Computed values

ordered Ba0.8Sr0.2Te (space group R-3m, No. 166) by r²SCAN+rVV10 → energy above hull 5 meV/atom, cohesive energy 4.43 eV/atom, density 5.05 g/cm³, formation energy with spin-orbit coupling -2.088 eV/atom
Tutton's salt K2Zn(SO4)2·6H2O by r2SCAN → energy above hull 0.0 meV/atom, cohesive energy 3.87 eV/atom, density 2.28 g/cm³; vs observed: density = 2.2458 g/cm³ (293 K)